Calculated properties

formula & symmetry & method & minimum first-shell coordination distance d$_{min}$ of Mo [Å] & longest Mo bond length in the first coordination shell [Å] \\
\hline
TaMo$_{2}$W$_{3}$Al$_{2}$ & C2 & DFT-r2SCAN & 2.495 & 3.079 \\